First-principles data

When CdAl4O7 in C2/c is calculated with DFT (r2SCAN), the static dielectric constant κ is 9.5. We ran DFT (r2SCAN) on SrMg2N2 in P-3m1 and found that its static dielectric constant κ is 15.9. We ran DFT (r2SCAN) on RbNaZnO2 in C2/m and found that its static dielectric constant κ is 9.1. When K3SbSe3 in R3m is calculated with DFT (r2SCAN), the static dielectric constant κ is 8.2. We ran HSEsol on Cd3ZnSe4 in P-43m and found that its static dielectric constant κ is 9.3. We ran DFT (r2SCAN) on BaTb2ZnO5 in Pnma and found that its static dielectric constant κ is 19.5. When AlVO4 in I-4 is calculated with DFT (r2SCAN), the static dielectric constant κ is 4.5. We ran r2SCAN and r2SCAN+rVV10 on SrSnOSe in Pnma and found that its static dielectric constant κ is 14.2. When HfF4 in P42/m is calculated with DFT (r2SCAN), the static dielectric constant κ is 9.6. We ran DFT (PBEsol) on brownmillerite-type Sr2In2O5 ((100) plane strained biaxially by -1.2%) (remark: doubtful) and found that its static dielectric constant κ is 13.7. When Sr6YGa(BO3)6 in R-3 is calculated with DFT (r2SCAN), the static dielectric constant κ is 10.4. When ZrTi2Pt3Si3 in P3m1 ((0001) plane strained biaxially by +2%) is calculated with DFT (PBEsol), the static dielectric constant κ is 23.0. When AlSiTe in R-3m is calculated with r2SCAN and r2SCAN+rVV10, the static dielectric constant κ is 9.4. We ran r2SCAN+U and HSE06 on MnSeO4 in Pnma and found that its static dielectric constant κ is 9.3. We ran DFT (r2SCAN) on CsDyMo2O8 in P2/c and found that its static dielectric constant κ is 10.4. We ran r2SCAN+D3(BJ) on Hg3GeO4 in P1 and found that its static dielectric constant κ is 10.4.